crystal  space group  system  theory  remark  d_FC (electron capture, initial charge state +2) [eV]  mean phonon energy E_ph for capture of an electron by the +2 charge state [meV]  lower limit of the Huang-Rhys parameter for electron capture at q = +2
ScPSe3S  No. 2  V_S  r2SCAN+rVV10 with HSE06 band edges  further charges may be stable  0.50  18  27.5